Computed values

Calculations on MgAuZn2 in Pmmn with DFT-r2SCAN yield an energy above the convex hull of 25 meV per atom, a cohesive energy of the solid of 2.31 eV/atom, a density of states at the Fermi level of 0.20 per eV per atom, a Sommerfeld parameter γ from the bare DOS at EF of 1.88 mJ/(mol K²), a volumetric mass density of 9.27 g/cm³ and a formation energy E_f calculated with spin–orbit coupling (SOC) of -0.305 eV/atom.
With DFT-r2SCAN, we obtain for tetragonal Ga3InNi4Y2 in P-4m2 an energy above the convex hull of 59 meV per atom, a cohesive energy of the solid of 4.31 eV/atom, a density of states at the Fermi level of 0.71 per eV per atom, a Sommerfeld parameter γ from the bare DOS at EF of 16.7 mJ/(mol K²) and a volumetric mass density of 7.30 g/cm³.
Calculations on alpha-B (pressure: 10 GPa) with DFT-PBEsol yield a lowest zone-centre optic mode frequency (negative when imaginary) of 488.2 cm^-1, an average linear thermal expansion coefficient at 300 K of 2.720 ppm/°C, a linear thermal expansion coefficient perpendicular to the c axis at 300 K of 2.894 ppm/°C, a CTE ∥ c at 300 K of 2.371 ppm/°C, a heat-capacity-weighted average of the mode Grüneisen parameters at 300 K of 0.831 and a Cp (300 K) of 10.38 J/(mol K). Experimentally, B (phase not stated) at ambient pressure has a linear thermal expansion coefficient of 5 10⁻⁶/K (296 K, boron fibre, density 2.4 g/cm3), a linear thermal expansion coefficient of 5 10⁻⁶/K (273 to 373 K) and a heat capacity of 11.1 J/(mol K) (298 K). Experimentally, B (β, R-3m) at ambient pressure has a linear thermal expansion coefficient of 5 10⁻⁶/K (273 to 373 K) and a Grüneisen parameter of 1 (high-temperature limit, thermal expansion data).
Calculations on orthorhombic IrCa7N6 in Ibam with DFT-r2SCAN yield a molar heat capacity at constant volume at 50 K of 42 J/(mol K), a molar heat capacity at constant volume at 100 K of 132 J/(mol K), a molar heat capacity at constant volume at 200 K of 245 J/(mol K), a molar heat capacity at constant volume at 298 K of 293 J/(mol K), a molar heat capacity at constant volume at 600 K of 333 J/(mol K) and a molar heat capacity at constant volume at 1000 K of 343 J/(mol K).
With DFT-r2SCAN, we obtain for monoclinic Sc7Y3 in C2/m an energy above the convex hull of 85 meV per atom, a cohesive energy of the solid of 3.97 eV/atom, a density of states at the Fermi level of 1.18 per eV per atom, a Sommerfeld parameter γ from the bare DOS at EF of 27.7 mJ/(mol K²) and a volumetric mass density of 3.47 g/cm³.
With DFT-r2SCAN, we obtain for monoclinic RhGe2 in C2/m an energy above the convex hull of 67 meV per atom, a cohesive energy of the solid of 4.70 eV/atom, a density of states at the Fermi level of 0.27 per eV per atom, a Sommerfeld parameter γ from the bare DOS at EF of 1.92 mJ/(mol K²) and a volumetric mass density of 8.48 g/cm³.
With PBEsol+DMFT, we obtain for SnTi2Se6 in R-3 a Sommerfeld constant of 5.040 mJ/(mol K²).
Calculations on hexagonal ScCoY3S7 in P63 (in the unit cell of Y3CoAlS7) with PBEsol+DMFT (remark: doubtful: the run may have ended in a false, metastable or unconverged electronic or spin state) yield a Sommerfeld constant of 37.82 mJ/(mol K²).
With DFT-r2SCAN, we obtain for hexagonal Al3CuZr2 in P6/mmm an energy above the convex hull of 67 meV per atom, a cohesive energy of the solid of 4.84 eV/atom, a density of states at the Fermi level of 0.41 per eV per atom, a Sommerfeld parameter γ from the bare DOS at EF of 5.82 mJ/(mol K²) and a volumetric mass density of 5.20 g/cm³.
With PBEsol+DMFT, we obtain for trigonal Ni2PtRu3 in P3m1 a Sommerfeld constant of 31.680 mJ/(mol K²).
Calculations on tetragonal Ni2MgO4 in I41/a with r2SCAN+U yield a vibrational entropy S_vib at T = 50 K of 2.8 J/(mol K), a vibrational entropy S_vib at T = 100 K of 16.1 J/(mol K), a vibrational entropy S_vib at T = 200 K of 59.5 J/(mol K), a vibrational entropy S_vib at T = 298 K of 103.6 J/(mol K), a vibrational entropy S_vib at T = 600 K of 205.8 J/(mol K) and a vibrational entropy S_vib at T = 1000 K of 289.8 J/(mol K).
With DFT-r2SCAN, we obtain for tetragonal La2Li2Sb2O in I4/mmm an energy above the convex hull of 65 meV per atom, a cohesive energy of the solid of 4.41 eV/atom, a density of states at the Fermi level of 0.011 per eV per atom, a Sommerfeld parameter γ from the bare DOS at EF of 0.21 mJ/(mol K²), a volumetric mass density of 5.44 g/cm³ and a formation energy E_f calculated with spin–orbit coupling (SOC) of -1.704 eV/atom.
Calculations on cubic AuScSi in F-43m with r2SCAN, harmonic yield an upper edge divided by lower edge of the lowest-frequency gap in the r2SCAN phonon spectrum (set to 1 without a gap) of 1.73, a zero-point energy (ZPE) calculated with r2SCAN of 37.1 meV per atom and a S_vib(298 K, r2SCAN) of 91.5 J/(mol K).
With r2SCAN+rVV10, we obtain for Si–Y–O glass (24.6 at.% Si, 10.5 at.% Y and 64.9 at.% O) (remark: a learned potential made the glass) a vibrational entropy S_vib at 300 K of 1.94 k_B per atom and a zero-point energy per atom of 92.5 meV per atom.
Calculations on tetragonal Os2LuSi2 in I4/mmm with first-order quasi-harmonic phonons in HSE06 (with r2SCAN's k-mesh correction) yield an average linear thermal expansion coefficient at 300 K (HSE06) of 6.1 ppm/°C, an average linear CTE (300–1000 K, HSE06) of 6.6 ppm/°C, a HSE06-calculated mean Grüneisen constant at 300 K of 1.51, a HSE06-calculated thermal pressure slope αV·KT at 300 K of 3.43 MPa/K, a HSE06 bulk modulus (Reuss average) at 300 K of 183.1 GPa and a heat capacity at constant pressure at 300 K by HSE06 of 112.5 J/(mol K).
With DFT-r2SCAN, we obtain for tetragonal AuAg2Y3 in P4/mmm an energy above the convex hull of 9 meV per atom, a cohesive energy of the solid of 4.11 eV/atom, a density of states at the Fermi level of 0.53 per eV per atom, a Sommerfeld parameter γ from the bare DOS at EF of 7.56 mJ/(mol K²), a volumetric mass density of 7.99 g/cm³ and a formation energy E_f calculated with spin–orbit coupling (SOC) of -0.537 eV/atom.
Calculations on rhombohedral AgMoCl6 in R-3 ([1-100] axis strained uniaxially by +1%) with PBEsol+DMFT yield a Sommerfeld constant of 40.992 mJ/(mol K²).
Calculations on rhombohedral GaRh4Mn2Ge in R-3m with DFT-r2SCAN yield an energy above the convex hull of 0.0 meV per atom, a cohesive energy of the solid of 5.03 eV/atom, a density of states at the Fermi level of 0.14 per eV per atom, a Sommerfeld parameter γ from the bare DOS at EF of 2.56 mJ/(mol K²) and a volumetric mass density of 10.09 g/cm³.
Calculations on hexagonal Ni7W in P-6m2 with PBEsol+DMFT yield a Sommerfeld constant of 18.440 mJ/(mol K²).
With PBEsol+DMFT, we obtain for cubic ZnPd2Ni in Fm-3m a Sommerfeld constant of 83.44 mJ/(mol K²).
With PBEsol+DMFT, we obtain for trigonal TiCu2P2 in P-3m1 (in the unit cell of Cu2HfP2) a Sommerfeld constant of 3.270 mJ/(mol K²).
Calculations on CaCo2SiP in I4mm with DFT-r2SCAN yield an energy above the convex hull of 21 meV per atom, a cohesive energy of the solid of 4.64 eV/atom, a density of states at the Fermi level of 0.47 per eV per atom, a Sommerfeld parameter γ from the bare DOS at EF of 5.55 mJ/(mol K²) and a volumetric mass density of 5.04 g/cm³.
Calculations on cubic ZnPt6Sb in Fm-3m with DFT-r2SCAN yield an energy above the convex hull of 39 meV per atom, a cohesive energy of the solid of 5.05 eV/atom, a density of states at the Fermi level of 0.60 per eV per atom, a Sommerfeld parameter γ from the bare DOS at EF of 11.28 mJ/(mol K²), a volumetric mass density of 18.02 g/cm³ and a formation energy E_f calculated with spin–orbit coupling (SOC) of -0.257 eV/atom.
With DFT-r2SCAN, we obtain for rhombohedral Ag9LaCa2 in R-3m an energy above the convex hull of 28 meV per atom, a cohesive energy of the solid of 3.05 eV/atom, a density of states at the Fermi level of 0.53 per eV per atom, a Sommerfeld parameter γ from the bare DOS at EF of 15.0 mJ/(mol K²) and a volumetric mass density of 7.66 g/cm³.
With PBEsol+DMFT, we obtain for a (010)-oriented surface of orthorhombic Ir2Ti in Cmmm (slab thickness = 11.8 Å) a Sommerfeld constant of 5.094 mJ/(mol K²).
With DFT-r2SCAN, we obtain for hexagonal Au3La in P63/mmc an energy above the convex hull of 36 meV per atom, a cohesive energy of the solid of 4.29 eV/atom, a density of states at the Fermi level of 0.36 per eV per atom, a Sommerfeld parameter γ from the bare DOS at EF of 3.40 mJ/(mol K²), a volumetric mass density of 13.35 g/cm³ and a formation energy E_f calculated with spin–orbit coupling (SOC) of -0.727 eV/atom.
Calculations on tetragonal InCu2Y5 in I4/mcm with DFT-r2SCAN yield an energy above the convex hull of 27 meV per atom, a cohesive energy of the solid of 4.14 eV/atom, a density of states at the Fermi level of 1.06 per eV per atom, a Sommerfeld parameter γ from the bare DOS at EF of 20.08 mJ/(mol K²) and a volumetric mass density of 5.54 g/cm³.
Calculations on tetragonal Cu3Mg5 in P4/mmm with DFT-r2SCAN yield an energy above the convex hull of 48 meV per atom, a cohesive energy of the solid of 2.58 eV/atom, a density of states at the Fermi level of 0.27 per eV per atom, a Sommerfeld parameter γ from the bare DOS at EF of 5.04 mJ/(mol K²) and a volumetric mass density of 3.83 g/cm³.
Calculations on tetragonal Cu4Pt5W in P4/mmm with DFT-r2SCAN yield an energy above the convex hull of 32 meV per atom, a cohesive energy of the solid of 5.39 eV/atom, a density of states at the Fermi level of 0.59 per eV per atom, a Sommerfeld parameter γ from the bare DOS at EF of 13.9 mJ/(mol K²), a volumetric mass density of 16.97 g/cm³ and a formation energy E_f calculated with spin–orbit coupling (SOC) of -0.183 eV/atom.
Calculations on hexagonal Pt2Mo3 in P63/mmc with PBEsol+DMFT yield a Sommerfeld constant of 20.780 mJ/(mol K²).
With DFT-r2SCAN, we obtain for tetragonal InAu4Mg3 in P4/mmm an energy above the convex hull of 15 meV per atom, a cohesive energy of the solid of 3.17 eV/atom, a density of states at the Fermi level of 0.25 per eV per atom, a Sommerfeld parameter γ from the bare DOS at EF of 4.72 mJ/(mol K²), a volumetric mass density of 11.21 g/cm³ and a formation energy E_f calculated with spin–orbit coupling (SOC) of -0.519 eV/atom.
With DFT-r2SCAN, we obtain for rhombohedral TmCs2Te3O12 in R-3m an energy above the convex hull of 5 meV per atom, a density of states at the Fermi level of 0.35 per eV per atom, a Sommerfeld parameter γ from the bare DOS at EF of 14.6 mJ/(mol K²), a volumetric mass density of 5.82 g/cm³, a total magnetization excluding 4f moments of 1 μB per formula unit and a formation energy E_f calculated with spin–orbit coupling (SOC) of -1.639 eV/atom.